Simulation summary

r2SCAN meta-GGA gives CaSi(PO4)2 (P-3) an electron effective mass of 0.52 m_e.